Holes in MgZnSe2 in Pna21 was studied in r2SCAN + SOC, where its thermoelectric power at 600 K and a carrier density of 1e+18 cm⁻³ equals 646 uV/K, its thermoelectric power at 600 K and a carrier density of 1e+19 cm⁻³ equals 448 uV/K, its thermoelectric power at 600 K and a carrier density of 1e+20 cm⁻³ equals 254 uV/K and its thermoelectric power at 600 K and a carrier density of 1e+21 cm⁻³ equals 96 uV/K.
Within HSE06 + SOC, holes in KSrAsO4·8H2O in I41md, tetragonal (remark: The holes are so heavy that they may hop rather than move in bands, which the calculation assumes) is found to have a thermoelectric power at 600 K and a carrier density of 1e+18 cm⁻³ of 808 uV/K, a thermoelectric power at 600 K and a carrier density of 1e+19 cm⁻³ of 610 uV/K, a thermoelectric power at 600 K and a carrier density of 1e+20 cm⁻³ of 411 uV/K and a thermoelectric power at 600 K and a carrier density of 1e+21 cm⁻³ of 212 uV/K.
Electrons in Ba2SrF6 in Immm was studied in r2SCAN + SOC, where its thermoelectric power at 600 K and a carrier density of 1e+18 cm⁻³ equals -499 uV/K, its thermoelectric power at 600 K and a carrier density of 1e+19 cm⁻³ equals -304 uV/K, its thermoelectric power at 600 K and a carrier density of 1e+20 cm⁻³ equals -129 uV/K and its thermoelectric power at 600 K and a carrier density of 1e+21 cm⁻³ equals -60 uV/K.
Holes in LiReO2F4 in P-421m was studied in r2SCAN + SOC (remark: The holes are so heavy that they may hop rather than move in bands, which the calculation assumes), where its thermoelectric power at 600 K and a carrier density of 1e+18 cm⁻³ equals 864 uV/K, its thermoelectric power at 600 K and a carrier density of 1e+19 cm⁻³ equals 665 uV/K, its thermoelectric power at 600 K and a carrier density of 1e+20 cm⁻³ equals 466 uV/K and its thermoelectric power at 600 K and a carrier density of 1e+21 cm⁻³ equals 265 uV/K.
Within r2SCAN + SOC, electrons in Ag1 In1 Te3 Zn1 in Cm, monoclinic (remark: The undoped crystal's own electrons and holes change the coefficient by 10 μV/K or more up to 10¹⁸ per cm³ at 900 K, and the second set's often at heavier doping and lower temperature too. Those values hang on the gap, and on giving electrons and holes the same relaxation time. r2SCAN usually makes a gap too narrow. HSE06 gives these bands a gap of 0.87 eV) is found to have a thermoelectric power at 600 K and a carrier density of 1e+18 cm⁻³ of -275 uV/K, a thermoelectric power at 600 K and a carrier density of 1e+19 cm⁻³ of -126 uV/K and a thermoelectric power at 600 K and a carrier density of 1e+20 cm⁻³ of -96 uV/K.
Within r2SCAN + SOC, holes in S4 Si1 Sn2 in P21/c, monoclinic is found to have a thermoelectric power at 600 K and a carrier density of 1e+18 cm⁻³ of 702 uV/K, a thermoelectric power at 600 K and a carrier density of 1e+19 cm⁻³ of 504 uV/K, a thermoelectric power at 600 K and a carrier density of 1e+20 cm⁻³ of 308 uV/K and a thermoelectric power at 600 K and a carrier density of 1e+21 cm⁻³ of 122 uV/K.
Within HSE06 + SOC, electrons in Ag3 F1 O4 S1 in P-43m, cubic is found to have a thermoelectric power at 600 K and a carrier density of 1e+18 cm⁻³ of -479 uV/K, a thermoelectric power at 600 K and a carrier density of 1e+19 cm⁻³ of -284 uV/K and a thermoelectric power at 600 K and a carrier density of 1e+20 cm⁻³ of -113 uV/K.
Within HSE06 + SOC, holes in Ca1 Ga2 S4 in Cccm, orthorhombic is found to have a thermoelectric power at 600 K and a carrier density of 1e+18 cm⁻³ of 684 uV/K, a thermoelectric power at 600 K and a carrier density of 1e+19 cm⁻³ of 486 uV/K, a thermoelectric power at 600 K and a carrier density of 1e+20 cm⁻³ of 290 uV/K and a thermoelectric power at 600 K and a carrier density of 1e+21 cm⁻³ of 112 uV/K.
Electrons in ordered Hg0.75Zn0.25S in P-43m, cubic was studied in r2SCAN + SOC (remark: The undoped crystal's own electrons and holes change the coefficient by 10 μV/K or more up to 10¹⁸ per cm³ at 600 K and up to 10¹⁸ at 900 K, and the second set's often at heavier doping and lower temperature too. Those values hang on the gap, and on giving electrons and holes the same relaxation time. r2SCAN usually makes a gap too narrow. HSE06 gives these bands a gap of 1.04 eV), where its thermoelectric power at 600 K and a carrier density of 1e+18 cm⁻³ equals -234 uV/K and its thermoelectric power at 600 K and a carrier density of 1e+19 cm⁻³ equals -103 uV/K.
Electrons in B12 Ba1 H12 in P31c, trigonal was studied in HSE06 + SOC, where its thermoelectric power at 600 K and a carrier density of 1e+18 cm⁻³ equals -678 uV/K, its thermoelectric power at 600 K and a carrier density of 1e+19 cm⁻³ equals -482 uV/K, its thermoelectric power at 600 K and a carrier density of 1e+20 cm⁻³ equals -297 uV/K and its thermoelectric power at 600 K and a carrier density of 1e+21 cm⁻³ equals -157 uV/K.
Holes in Ba1 O6 Pd1 Se2 in C2/c, monoclinic was studied in r2SCAN + SOC, where its thermoelectric power at 600 K and a carrier density of 1e+18 cm⁻³ equals 681 uV/K, its thermoelectric power at 600 K and a carrier density of 1e+19 cm⁻³ equals 483 uV/K, its thermoelectric power at 600 K and a carrier density of 1e+20 cm⁻³ equals 288 uV/K and its thermoelectric power at 600 K and a carrier density of 1e+21 cm⁻³ equals 112 uV/K.
Electrons in Ge1 Sb2 Te4 in R3m, rhombohedral was studied in r2SCAN + SOC (remark: The undoped crystal's own electrons and holes change the coefficient by 10 μV/K or more up to 10¹⁹ per cm³ at 300 K, up to 10²⁰ at 600 K and up to 10²⁰ at 900 K, and the second set's often at heavier doping and lower temperature too. Those values, of which some even have their sign reversed, hang on the overlap, and on giving electrons and holes the same relaxation time. r2SCAN can close a real gap. HSE06 gives these bands no gap), where its thermoelectric power at 600 K and a carrier density of 1e+18 cm⁻³ equals 40 uV/K, its thermoelectric power at 600 K and a carrier density of 1e+19 cm⁻³ equals 21 uV/K, its thermoelectric power at 600 K and a carrier density of 1e+20 cm⁻³ equals -92 uV/K and its thermoelectric power at 600 K and a carrier density of 1e+21 cm⁻³ equals -94 uV/K.